We ran r²SCAN+rVV10 on C₁₁H₁₀N₄O₃ (space group P1̄, No. 2) and found that its unit cell volume is 517.4 Å³, its number of formula units Z is 2 and its volume per atom is 9.240 Å³. When CoIr₄Zn (space group P4/mmm, No. 123) is calculated with r2SCAN, the unit cell volume is 81.67 Å³ and the number of atoms in the cell is 6. When Ti2TaNbO8 (space group Pm) is calculated with PBEsol, the unit cell volume is 132.7 Å³ and the number of atoms in the cell is 12. When NaAu (space group Fm-3m) is calculated with HSE06, the unit cell volume (Z = 4) is 219.0 Å³ and the volume per atom is 27.37 Å³. We ran PBEsol on MgSiN₂ (space group R3m, No. 160) and found that its unit cell volume (hexagonal axes) is 130.1 Å³ and its number of atoms in the cell is 12. We ran PBE on RbTi₂CP (space group P4mm, No. 99) and found that its unit cell volume (Z = 1) is 118.5 Å³ and its volume per atom is 23.71 Å³. When Cr₃NiP₄ (space group Pm, No. 6) is calculated with PBEsol, the unit cell volume (8 atoms) is 94.24 Å³ and the volume per atom is 11.78 Å³. We ran LAK on zinc blende Si₀.₅Ge₀.₅ and found that its unit cell volume (8 atoms) is 177.2 Å³. We ran HSE06 on Cu₂MnZrS₄ (space group Fmm2, No. 42) and found that its unit cell volume is 668.6 Å³ and its number of formula units Z is 4. We ran r2SCAN on Bi₂O₃ (space group Fdd2, No. 43) and found that its unit cell volume is 711.4 Å³ and its number of atoms in the cell is 40. When YPt₅Si₃ (space group Cmcm, No. 63) is calculated with r2SCAN, the unit cell volume is 610.9 Å³, the number of atoms in the cell is 36 and the volume per atom is 16.97 Å³. When AlB2-type NbB₂ (space group P6/mmm, No. 191) is calculated with r2SCAN, the unit cell volume (Z = 1) is 27.67 Å³.